monoclinic Zr3TaO3NS4 (P2_1, No. 4)
functional: r2SCANh
mean atomic volume: 15.2 Å^3/atom

tetragonal MgNbCo2 (P4/mmm, No. 123), at the lattice parameters of MgNbPt2
functional: HSEsol
wavenumber of the lowest-lying optical phonon at the Brillouin zone centre (negative if imaginary): 69.45 1/cm